First-principles data

When SnAu<sub>2</sub>Ba<sub>2</sub>As (P-6m2) is calculated with r²SCAN, the zz component of the As electric-field-gradient tensor in its principal axis system is -21.2 ×10²¹ V/m², the electric field gradient asymmetry η at the arsenic nucleus is 0.00, the As NQCC (absolute value) is 160 MHz and the maximum arsenic nuclear quadrupole resonance (NQR) frequency is 79.8 MHz.
When RhIn<sub>3</sub>Li<sub>4</sub>O<sub>8</sub> (R-3m) is calculated with r²SCAN, the zz component of the In electric-field-gradient tensor in its principal axis system is 4.12 ×10²¹ V/m², the electric field gradient asymmetry η at the indium nucleus is 0.06, the In NQCC (absolute value) is 76.8 MHz, the maximum indium nuclear quadrupole resonance (NQR) frequency is 12.8 MHz, the zz component of the Rh electric-field-gradient tensor in its principal axis system is -1.37 ×10²¹ V/m² and the electric field gradient asymmetry η at the rhodium nucleus is 0.00.
We ran r²SCAN+rVV10 on UCe<sub>3</sub>Li<sub>3</sub>Se<sub>8</sub> (R-3m) and found that its zz component of the Li electric-field-gradient tensor in its principal axis system is 0.025 ×10²¹ V/m², its electric field gradient asymmetry η at the lithium nucleus is 0.25, its Li NQCC (absolute value) is 0.024 MHz and its maximum lithium nuclear quadrupole resonance (NQR) frequency is 0.012 MHz.
When Ca4Bi2Te (I-42d) is calculated with r²SCAN+rVV10, the zz component of the Ca electric-field-gradient tensor in its principal axis system is -1.25 ×10²¹ V/m², the electric field gradient asymmetry η at the calcium nucleus is 0.23, the Ca NQCC (absolute value) is 1.24 MHz, the maximum calcium nuclear quadrupole resonance (NQR) frequency is 0.264 MHz, the zz component of the Bi electric-field-gradient tensor in its principal axis system is 12.2 ×10²¹ V/m² and the electric field gradient asymmetry η at the bismuth nucleus is 0.62.
We ran r²SCAN on InTa<sub>4</sub>SiC<sub>2</sub> (P-6m2) and found that its zz component of the C electric-field-gradient tensor in its principal axis system is 0.02 ×10²¹ V/m².
We ran r²SCAN+rVV10 on Rb<sub>2</sub>SiS<sub>3</sub> (C2/m) and found that its zz component of the Si electric-field-gradient tensor in its principal axis system is -3.66 ×10²¹ V/m² and its electric field gradient asymmetry η at the silicon nucleus is 0.75.
When RbCsGeSe<sub>3</sub> (C2/m) is calculated with r²SCAN+rVV10, the zz component of the Cs electric-field-gradient tensor in its principal axis system is 5.43 ×10²¹ V/m², the electric field gradient asymmetry η at the cesium nucleus is 0.13, the Cs NQCC (absolute value) is 0.451 MHz, the maximum cesium nuclear quadrupole resonance (NQR) frequency is 0.096 MHz, the zz component of the Rb electric-field-gradient tensor in its principal axis system is 2.70 ×10²¹ V/m² and the electric field gradient asymmetry η at the rubidium nucleus is 0.40.
We ran r²SCAN+U on IrMnO<sub>4</sub> (I4<sub>1</sub>md) and found that its zz component of the Mn electric-field-gradient tensor in its principal axis system is -3.26 ×10²¹ V/m², its Mn NQCC (absolute value) is 26.0 MHz and its maximum manganese nuclear quadrupole resonance (NQR) frequency is 7.20 MHz.
When K2FeF4 (I4/mmm) is calculated with r²SCAN+U, the zz component of the K electric-field-gradient tensor in its principal axis system is -1.25 ×10²¹ V/m², the electric field gradient asymmetry η at the potassium nucleus is 0.00, the K NQCC (absolute value) is 1.83 MHz, the maximum potassium nuclear quadrupole resonance (NQR) frequency is 0.913 MHz, the zz component of the Fe electric-field-gradient tensor in its principal axis system is 17.6 ×10²¹ V/m² and the electric field gradient asymmetry η at the iron nucleus is 0.00.
We ran r²SCAN on MgPd6Cu2 (P-3m1) and found that its zz component of the Mg electric-field-gradient tensor in its principal axis system is -0.35 ×10²¹ V/m², its electric field gradient asymmetry η at the magnesium nucleus is 0.00, its Mg NQCC (absolute value) is 1.70 MHz, its maximum magnesium nuclear quadrupole resonance (NQR) frequency is 0.510 MHz, its zz component of the Cu electric-field-gradient tensor in its principal axis system is 0.36 ×10²¹ V/m² and its electric field gradient asymmetry η at the copper nucleus is 0.00.
We ran r²SCAN+rVV10 on ZnWO4 (C2/c) and found that its zz component of the Zn electric-field-gradient tensor in its principal axis system is 6.98 ×10²¹ V/m², its electric field gradient asymmetry η at the zinc nucleus is 0.47, its Zn NQCC (absolute value) is 20.6 MHz, its maximum zinc nuclear quadrupole resonance (NQR) frequency is 5.93 MHz, its zz component of the W electric-field-gradient tensor in its principal axis system is 26.9 ×10²¹ V/m² and its electric field gradient asymmetry η at the tungsten nucleus is 0.66.
When YTiGe3 (P63/mmc) is calculated with r²SCAN, the zz component of the Y electric-field-gradient tensor in its principal axis system is 1.64 ×10²¹ V/m², the electric field gradient asymmetry η at the yttrium nucleus is 0.00, the zz component of the Ti electric-field-gradient tensor in its principal axis system is -3.48 ×10²¹ V/m², the electric field gradient asymmetry η at the titanium nucleus is 0.00, the Ti NQCC (absolute value) is 20.8 MHz and the maximum titanium nuclear quadrupole resonance (NQR) frequency is 4.45 MHz.